Computed values

r²SCAN+U run on orthorhombic NbWO4 (space group Cmmm, no. 65) finished: atomic volume = 12.0 Å^3/atom
DFT-r2SCAN run on monoclinic YCuW2O8 (space group P2/c, no. 13) finished: r2SCAN electronic dielectric constant = 5.49
DFT-r2SCAN run on rhombohedral Ag3Al4 (space group R-3m, no. 166) finished: density of electronic states at εF = 0.29 per eV per atom
DFT-r2SCAN run on tetragonal Mg2Rh4InSn (space group P4/mmm, no. 123) finished: average net Bader charge per Mg atom = 1.61 e, average net Bader charge per Rh atom = -1.07 e, average net Bader charge per In atom = 0.50 e, average net Bader charge per Sn atom = 0.55 e
r²SCAN+rVV10 run on hexagonal BaCu (space group P6_3/mmc, no. 194) finished: calculated band-gap energy = 0.00 eV
HSE06 + SOC run on InSb/Cd0.0625Mg0.9375Te heterojunction (substrate: InSb(110)) (remark: this method failed a lab check: barrier for electrons) finished: band offset CBM(second layer) − CBM(first layer) = 1.216 eV
DFT-r2SCAN run on monoclinic Co2Rh (space group C2/m, no. 12) (remark: metallic, and in good metals electrons carry most of the heat) finished: K/G = 2.45, speed of sound (longitudinal) = 5.67 km/s, shear-wave speed cs = 2.91 km/s, average sound speed v_avg = 3.26 km/s, Debye temperature = 424 K, theoretical minimum κL = 1.2 W/(m·K)
r²SCAN+rVV10 run on monoclinic In2C4As2N2H16Se7 (space group C2/c, no. 15) finished: magnetic moment per atom = 0.00 μB/atom
r²SCAN+rVV10 run on 2H-TaSe2 (space group P63/mmc) finished: C11 = 171 GPa, C12 = 53.0 GPa, C13 = 9.0 GPa, C33 = 42.5 GPa, C44 = 12.5 GPa
a dielectric-dependent hybrid + SOC run on SrHfO3/LaInO3 heterojunction (substrate: SrHfO3(001)) (remark: this method failed a lab check: barrier for electrons) finished: band offset CBM(second layer) − CBM(first layer) = -0.958 eV
DFT-r2SCAN run on monoclinic Er5Rh2O12 (space group C2/m, no. 12) finished: Λ50 at 300 K (phonon BTE, r2SCAN) = 61.8 nm, four-phonon scattering fraction for heat-carrying modes at 300 K from the Boltzmann transport equation with r2SCAN = 3.8 %
DFT-r2SCAN run on CaYGa3 (space group Cmcm) finished: interband ε2 averaged over 800–2500 nm = 23
DFT-r2SCAN run on orthorhombic La2Mg4IrPd (space group Amm2, no. 38) finished: La 5d partial density of states at the Fermi level per eV per La atom = 1.00, La 4f partial density of states at the Fermi level per eV per La atom = 0.13, Ir 5d partial density of states at the Fermi level per eV per Ir atom = 0.37, Pd 4d partial density of states at the Fermi level per eV per Pd atom = 0.10
r²SCAN+U run on rhombohedral NiCr3(OH)6Cl2 (space group R-3m, no. 166) finished: μ_Ni = -1.69 Bohr magnetons, μ_Cr = 3.15 Bohr magnetons, μ_Cl = 0.05 Bohr magnetons
r²SCAN+rVV10 with HSE06 band edges run on Immm V3B4(001) on P21/c Ba2Bi2O5(100) (remark: this method failed a lab check: a barrier's change between two metals on one substrate) finished: Schottky barrier to the conduction band = 0.83 eV, Schottky barrier to the valence band = 1.89 eV
optB88-vdW run on rhombohedral LiIrPb2O6 (space group R3, no. 146) finished: N(E) within ~0.4 eV of EF = 0.377 states/eV per atom